DFT results

Formula  Space group  Theory  Result
AuSc6O12  #148  r2SCAN  field gradient Vzz (Sc) -3.28 ×10²¹ V/m²; field gradient's asymmetry (Sc) 0.42; quadrupole coupling size (Sc) 17.4 MHz; highest NQR line (Sc) 3.67 MHz
Ag3VTe4  #31  r2SCAN+rVV10  field gradient Vzz (V) 0.33 ×10²¹ V/m²; field gradient's asymmetry (V) 0.58; quadrupole coupling size (V) 0.414 MHz; highest NQR line (V) 0.086 MHz
Ti4ZnC2  #63  r2SCAN  field gradient Vzz (Zn) -2.37 ×10²¹ V/m²; field gradient's asymmetry (Zn) 0.75; quadrupole coupling size (Zn) 7.00 MHz; highest NQR line (Zn) 1.93 MHz; field gradient Vzz (C) 0.34 ×10²¹ V/m²; field gradient's asymmetry (C) 0.46
Y3Rh7Cu2  #166  r2SCAN  field gradient Vzz (Cu) -4.42 ×10²¹ V/m²; field gradient's asymmetry (Cu) 0.00; quadrupole coupling size (Cu) 23.5 MHz; highest NQR line (Cu) 11.8 MHz
LaSn3S6  #11  r2SCAN+rVV10  field gradient Vzz (La) 5.35 ×10²¹ V/m²; field gradient's asymmetry (La) 0.45; quadrupole coupling size (La) 26.6 MHz; highest NQR line (La) 5.59 MHz
Ba6AuP2I3  C2/m  r2SCAN+rVV10  field gradient Vzz (P) 1.05 ×10²¹ V/m²; field gradient's asymmetry (P) 0.17
PtRhO4  #10  r2SCAN  field gradient Vzz (Rh) -5.22 ×10²¹ V/m²; field gradient's asymmetry (Rh) 0.27
Ni3CoSe6  #146  r2SCAN  field gradient Vzz (Co) -0.02 ×10²¹ V/m²
HfNb3Co8  R3m  r2SCAN  field gradient Vzz (Hf) 0.16 ×10²¹ V/m²; field gradient's asymmetry (Hf) 0.00; quadrupole coupling size (Hf) 13.2 MHz; highest NQR line (Hf) 2.83 MHz
Mg2RhIn  #194  r2SCAN  field gradient Vzz (In) 26.7 ×10²¹ V/m²; field gradient's asymmetry (In) 0.00; quadrupole coupling size (In) 498 MHz; highest NQR line (In) 83.1 MHz
KBa2Os3O12  R-3m  r2SCAN  field gradient Vzz (K) 0.36 ×10²¹ V/m²; field gradient's asymmetry (K) 0.00; quadrupole coupling size (K) 0.522 MHz; highest NQR line (K) 0.261 MHz; field gradient Vzz (Ba) -5.67 ×10²¹ V/m²; field gradient's asymmetry (Ba) 0.00
Ca3Ir(CN)3  P63/m  r2SCAN  field gradient Vzz (N) -3.07 ×10²¹ V/m²; field gradient's asymmetry (N) 0.84; quadrupole coupling size (N) 1.52 MHz; highest NQR line (N) 1.46 MHz
Sr2Ag4SbAs3  #115  r2SCAN  field gradient Vzz (Sr) 2.44 ×10²¹ V/m²; field gradient's asymmetry (Sr) 0.06; quadrupole coupling size (Sr) 18.0 MHz; highest NQR line (Sr) 2.99 MHz; field gradient Vzz (Sb) -27.1 ×10²¹ V/m²; field gradient's asymmetry (Sb) 0.00
BaFeI4  #98  r2SCAN+U+rVV10  field gradient Vzz (I) 24.2 ×10²¹ V/m²; field gradient's asymmetry (I) 0.51; quadrupole coupling size (I) 403 MHz; highest NQR line (I) 115 MHz
Au2In3Al  P-4m2  r2SCAN  field gradient Vzz (Al) 0.22 ×10²¹ V/m²; field gradient's asymmetry (Al) 0.00; quadrupole coupling size (Al) 0.780 MHz; highest NQR line (Al) 0.234 MHz
RbLaCl4  Pnma  r2SCAN+rVV10  field gradient Vzz (Rb) -2.69 ×10²¹ V/m²; field gradient's asymmetry (Rb) 0.80; quadrupole coupling size (Rb) 8.70 MHz; highest NQR line (Rb) 4.79 MHz; field gradient Vzz (La) -3.03 ×10²¹ V/m²; field gradient's asymmetry (La) 0.83
W2MoTe2Se2S2  #156  r2SCAN+rVV10  field gradient Vzz (Mo) -7.44 ×10²¹ V/m²; field gradient's asymmetry (Mo) 0.00; quadrupole coupling size (Mo) 3.96 MHz; highest NQR line (Mo) 1.19 MHz
Na2SrBr2Cl2  #12  r2SCAN+rVV10  field gradient Vzz (Cl) -3.30 ×10²¹ V/m²; field gradient's asymmetry (Cl) 0.11; quadrupole coupling size (Cl) 6.53 MHz; highest NQR line (Cl) 3.27 MHz
Hf4AlSi4  #12  r2SCAN  field gradient Vzz (Al) 1.83 ×10²¹ V/m²; field gradient's asymmetry (Al) 0.53; quadrupole coupling size (Al) 6.50 MHz; highest NQR line (Al) 1.86 MHz
Fe3V(PO4)6  #146  r2SCAN+U  field gradient Vzz (V) 0.29 ×10²¹ V/m²; field gradient's asymmetry (V) 0.00; quadrupole coupling size (V) 0.364 MHz; highest NQR line (V) 0.078 MHz
Ca2Pt5InAl2  #127  r2SCAN  field gradient Vzz (Ca) -0.75 ×10²¹ V/m²; field gradient's asymmetry (Ca) 0.86; quadrupole coupling size (Ca) 0.739 MHz; highest NQR line (Ca) 0.146 MHz; field gradient Vzz (In) 2.36 ×10²¹ V/m²; field gradient's asymmetry (In) 0.00
Zr3Ir2PtZn3  #189  r2SCAN  field gradient Vzz (Zr) 4.45 ×10²¹ V/m²; field gradient's asymmetry (Zr) 0.45; quadrupole coupling size (Zr) 18.9 MHz; highest NQR line (Zr) 5.47 MHz; field gradient Vzz (Zn) 1.67 ×10²¹ V/m²; field gradient's asymmetry (Zn) 0.16
Ca2Rh4InSb3  #115  r2SCAN  field gradient Vzz (Ca) 1.01 ×10²¹ V/m²; field gradient's asymmetry (Ca) 0.52; quadrupole coupling size (Ca) 0.995 MHz; highest NQR line (Ca) 0.207 MHz; field gradient Vzz (In) -7.20 ×10²¹ V/m²; field gradient's asymmetry (In) 0.00
NaLiUBr6  P-31c  r2SCAN+U  field gradient Vzz (Na) -0.051 ×10²¹ V/m²; field gradient's asymmetry (Na) 0.00; quadrupole coupling size (Na) 0.128 MHz; highest NQR line (Na) 0.064 MHz; field gradient Vzz (Li) -0.007 ×10²¹ V/m²; field gradient's asymmetry (Li) 0.00
lanarkite (Pb2O(SO4))  -  r2SCAN  field gradient Vzz (S) 0.47 ×10²¹ V/m²; field gradient's asymmetry (S) 0.93; quadrupole coupling size (S) 0.784 MHz; highest NQR line (S) 0.444 MHz
NiAs-type PtBi  P63/mmc  r2SCAN  field gradient Vzz (Bi) 0.95 ×10²¹ V/m²; field gradient's asymmetry (Bi) 0.00; quadrupole coupling size (Bi) 9.67 MHz; highest NQR line (Bi) 1.61 MHz
MgPt2Al2  Pmmn  r2SCAN  field gradient Vzz (Mg) 1.56 ×10²¹ V/m²; field gradient's asymmetry (Mg) 0.54; quadrupole coupling size (Mg) 7.50 MHz; highest NQR line (Mg) 2.14 MHz
Rb2LiNp2S6  C2/m  r2SCAN+rVV10  field gradient Vzz (Rb) -6.02 ×10²¹ V/m²; field gradient's asymmetry (Rb) 0.34; quadrupole coupling size (Rb) 19.4 MHz; highest NQR line (Rb) 9.89 MHz; field gradient Vzz (Li) 0.033 ×10²¹ V/m²; field gradient's asymmetry (Li) 0.21
EuNpO3  #62  r2SCAN+U  field gradient Vzz (Eu) -14.5 ×10²¹ V/m²; field gradient's asymmetry (Eu) 0.69; quadrupole coupling size (Eu) 316 MHz; highest NQR line (Eu) 88.1 MHz
CsRb2Ag2Cl7  #139  r2SCAN+rVV10  field gradient Vzz (Cs) 0.42 ×10²¹ V/m²; field gradient's asymmetry (Cs) 0.00; quadrupole coupling size (Cs) 0.035 MHz; highest NQR line (Cs) 0.008 MHz; field gradient Vzz (Rb) -1.16 ×10²¹ V/m²; field gradient's asymmetry (Rb) 0.00
CdSe  #176  r2SCAN+rVV10  field gradient Vzz (Cd) 5.54 ×10²¹ V/m²; field gradient's asymmetry (Cd) 0.85; field gradient Vzz (Se) -7.47 ×10²¹ V/m²; field gradient's asymmetry (Se) 0.73
Ac6ZnSi2S14  #143  r2SCAN+rVV10  field gradient Vzz (Zn) 14.5 ×10²¹ V/m²; field gradient's asymmetry (Zn) 0.00; quadrupole coupling size (Zn) 42.7 MHz; highest NQR line (Zn) 12.8 MHz